1. HfV3O9 [#9]: r2SCAN+U energy of formation -2.69 eV/atom
2. zinc-blende boron nitride, Zr interstitial migration, 2+ charge state: CCSD(T) embedded in RPA+ (remark: this method missed its lab check) migration barrier (in all three dimensions) 3.58 eV
3. chalcopyrite zinc silicon phosphide: r²SCAN volume 18.9 Å³/atom
4. LiBa2Cu [#194], (0001) surface plane: r2SCAN+rVV10 surface energy 0.27 J/m2
5. MgHgTe2 [P-4m2], -0.5% biaxial strain in the (001) plane: PBEsol energy relative to the unstrained cell 0.199 meV/atom, mean in-plane stress, positive in tension -0.189 GPa
6. fcc Cu(110)/cubic CsAu(110) junction: r2SCAN+rVV10 (remark: this method failed a lab check: work of separation) work of separation 1.37 J/m²
7. TlTbIn2Cl6 [#146]: r2SCAN+rVV10 (remark: 4f levels left out) energy above hull 61 meV/atom, density 4.42 g/cm³, formation energy with spin-orbit coupling -1.683 eV/atom
8. LaCo2Zn [#51]: r²SCAN site moments (La) -0.10 μB
9. Sr2GaNbO6 [#87], Nb vacancy (V_Nb): DD-RSH-CAM transition level above valence band (+3/+2) 1.56 eV, transition level below conduction band (+3/+2) 4.56 eV, transition level above valence band (-1/-5) 2.72 eV, transition level below conduction band (-1/-5) 3.40 eV
10. Zr3RuO [#63]: r²SCAN nearest neighbours (Zr–O) 2.32 Å, nearest neighbours (Zr–Ru) 2.72 Å
11. TiFe2P2 [P-3m1]: r²SCAN states at the Fermi level per eV per atom of its element (Ti 3d) 0.79, states at the Fermi level per eV per atom of its element (Fe 3d) 1.00, states at the Fermi level per eV per atom of its element (P 3p) 0.11
12. CaLa2Pt [#63]: r²SCAN width of hyperbolic range 0.00 eV, mean interband ε2 from 800 to 2500 nm 43
13. CuFeO3 [#148], (10-11) surface plane, O termination above Cu, O and Fe: r2SCAN+U filled surface states above valence top 0.36 eV, empty surface states below conduction bottom 0.15 eV, tensile surface stress averaged over directions 0.2 N/m
14. cubic perovskite SrCoO3 [Pm-3m], double counting: following, bands: pbesol, kelvin: 600: PBEsol+DMFT at 600 K magnetic ions' share of the states at the poorer edge of the gap by DMFT, taken as 0 if there is no gap or a wide band sets it 0.00 %
15. Sc12PdIn3 [#123]: r²SCAN energy of formation -0.34 eV/atom
16. Rb2Cd(SeO3)2 [#166], Cd-site Li (Li_Cd): r2SCAN with HSE06 band edges (remark: further charges may be stable) transition level above valence band (0/-1) 1.16 eV, transition level below conduction band (0/-1) 4.28 eV
17. Pt4Ta3Nb [#139]: HSE06 energy of formation -0.78 eV/atom
18. Y3Co11B4 [P6/mmm]: r²SCAN energy above hull 46 meV/atom, cohesive energy 5.23 eV/atom, density 7.49 g/cm³
19. La4NiRh [#11]: r²SCAN density 6.90 g/cm³
20. P-3m1 Ta2C(0001) on Immm K2PtS2(011): r2SCAN+rVV10 with HSE06 band edges (remark: this method failed a lab check: a barrier's change between two metals on one substrate) electron barrier 0.34 eV, hole barrier 2.07 eV
21. Yb2Cu3(TeO3)4Cl4 [P-1]: r2SCAN+rVV10 shifted to the HSE06 gap refractive index at 589 nm (at 33° from c) 1.94, refractive index at 589 nm (at 23° from b) 2.10, refractive index at 589 nm (at 31° from a) 2.17
22. CuMn5(PO4)6 [#1]: r2SCAN+U calculated least direct gap 0.51 eV
23. CuHg2InS4 [#31], In-site Sn (Sn_In): r2SCAN with HSE06 band edges transition level above valence band (+1/0) 0.72 eV, transition level below conduction band (+1/0) 0.00 eV
24. B2CS [#122], n-type conduction: HSE06+SOC highest power factor over relaxation time (with a coefficient of at least 100 microvolt per K, 300 K) 7.5 ×10¹⁰ W/(m K² s)